Calculated properties

1. magnesium acetylide (MgC2) (P4_2/mnm): r²SCAN bulk over shear modulus 2.84, longitudinal sound speed 7.62 km/s, transverse sound speed 3.73 km/s, mean sound speed 4.19 km/s, Debye temperature 534 K, minimum lattice thermal conductivity 1.5 W/(m K)
2. ZrNiH3 (Cmcm): r²SCAN (remark: metallic, and in good metals electrons carry most of the heat) bulk over shear modulus 2.19, longitudinal sound speed 6.34 km/s, transverse sound speed 3.38 km/s, mean sound speed 3.77 km/s, Debye temperature 564 K, minimum lattice thermal conductivity 1.8 W/(m K)
3. MnAl2WO8 (Cmmm): r2SCAN+U bulk over shear modulus 1.67, longitudinal sound speed 8.19 km/s, transverse sound speed 4.72 km/s, mean sound speed 5.24 km/s, Debye temperature 734 K, minimum lattice thermal conductivity 2.2 W/(m K)
4. Sr6HoSc(BO3)6 (R-3): r²SCAN bulk over shear modulus 1.72, longitudinal sound speed 5.61 km/s, transverse sound speed 3.21 km/s, mean sound speed 3.57 km/s, Debye temperature 457 K, minimum lattice thermal conductivity 1.2 W/(m K)
5. C6H3N2SBr (P-1): r2SCAN+rVV10 bulk over shear modulus 2.06, longitudinal sound speed 3.03 km/s, transverse sound speed 1.65 km/s, mean sound speed 1.84 km/s, Debye temperature 235 K, minimum lattice thermal conductivity 0.65 W/(m K)
6. NbV3O8 (Cm): r2SCAN+U bulk over shear modulus 2.96, longitudinal sound speed 7.54 km/s, transverse sound speed 3.64 km/s, mean sound speed 4.09 km/s, Debye temperature 529 K, minimum lattice thermal conductivity 1.6 W/(m K)
7. Eu3InO (Pm-3m): r2SCAN+rVV10 (remark: metallic, and in good metals electrons carry most of the heat) bulk over shear modulus 2.01, longitudinal sound speed 3.36 km/s, transverse sound speed 1.84 km/s, mean sound speed 2.05 km/s, Debye temperature 209 K, minimum lattice thermal conductivity 0.46 W/(m K)
8. VMnAs2 (P-3m1): r²SCAN (remark: metallic, and in good metals electrons carry most of the heat) bulk over shear modulus 1.57, longitudinal sound speed 5.11 km/s, transverse sound speed 3.00 km/s, mean sound speed 3.32 km/s, Debye temperature 387 K, minimum lattice thermal conductivity 0.95 W/(m K)